Simulation summary

Rb$_4$Mg$_3$SnCl$_{12}$ (Im$\bar{3}$m, #229); r2SCAN+rVV10 shifted to the HSE06 gap; direct-transition absorption onset at α = 10 × 10⁴ cm⁻¹ 4.78 eV; 589 nm absorption coefficient due to k-conserving transitions 0.00 per μm; ideal solar cell efficiency for a 0.5 μm thick absorber with direct absorption only 0.0 %
GaAs, migration of the Ni interstitial, zinc-blende, q=0; RPA+ on HSE06's orbitals; 3D migration barrier 0.43 eV
NbCr$_2$C$_2$N (Amm2, #38); r2SCAN meta-GGA; Debye characteristic temperature from elastic data 877.1 K
PtSnO$_4$ (Pmn2$_1$, #31); HSE06 hybrid DFT; calculated minimum vertical gap between the valence and conduction bands 2.67 eV
ordered Hf$_{0.125}$Ti$_{0.875}$N (Fm$\bar{3}$m, #225), 600 K; r2SCAN meta-GGA; median phonon mean free path for heat conduction 34 nm; median phonon group velocity (heat-carrying modes) 4.4 km s⁻¹; median lifetime of heat-carrying phonons 7.2 ps
Sr$_2$ZnNi$_2$(PO$_4$)$_4$ (P1, #1); r2SCAN+U; Bader partial charge averaged over Sr sites 1.72 e; Bader partial charge averaged over Zn sites 1.42 e; Bader partial charge averaged over Ni sites 1.48 e; Bader partial charge averaged over P sites 3.86 e; Bader partial charge averaged over O sites -1.45 e
HfFe$_2$ (Fd$\bar{3}$m, #227), ↑↑↓↓ spin order; DFT (PBEsol); calculated VBM–CBM gap 0.00 eV
Sc$_3$Ni$_8$Sn (R3m, #160); r2SCAN meta-GGA; Bader partial charge averaged over Sc sites 1.52 e; Bader partial charge averaged over Ni sites -0.58 e; Bader partial charge averaged over Sn sites 0.08 e
Ba$_2$Cu(AsO$_4$)$_2$ (P$\bar{1}$, #2); r2SCAN meta-GGA; shear modulus G 23.9 GPa; Young's modulus E 63.1 GPa; Poisson ratio 0.32; density 5.14 g/cc; inverse volume compressibility 54.1 GPa; universal anisotropy index (5G_V/G$_R$ + K$_V$/K$_R$ − 6) 2.5
EuAu$_3$In$_3$ (Pmmn, #59); r2SCAN meta-GGA; DOS at the Fermi level (SOC included) 0.51 per eV per atom
Sr4Au7Sn9 (P-4m2); r2SCAN meta-GGA; number of electrons in occupied 5d states per Au atom 9.7; band center ε_5d − E$_F$ of occupied Au states -5.02 eV; number of electrons in occupied 5s states per Sn atom 1.6; band center ε_5s − E$_F$ of occupied Sn states -7.47 eV; number of electrons in occupied 5p states per Sn atom 3.1; band center ε_5p − E$_F$ of occupied Sn states -3.17 eV
Mg$_7$Pt$_2$Au$_2$ (Imm2, #44); r2SCAN meta-GGA; width of the energy range where the principal components of Re ε differ in sign 0.00 eV; average imaginary part of the interband relative permittivity (800–2500 nm) 50